DFT results

According to PBEsol, La<sub>2</sub>Fe<sub>2</sub>O<sub>3</sub>S<sub>2</sub> (space group I4/mmm) (FM ordering) has a volume of 15 Å³/atom.

At the r2SCAN+rVV10 level, GaGe<sub>3</sub>Cl<sub>7</sub> (space group C2/m) shows a volume of 24 Å³/atom.

According to r2SCAN, Au<sub>2</sub>GeO<sub>3</sub> (space group Imm2) has a volume of 15 Å³/atom.

At the r2SCAN+rVV10 level, K<sub>2</sub>CaMgSb<sub>2</sub> (space group P-4m2) shows a volume of 35 Å³/atom.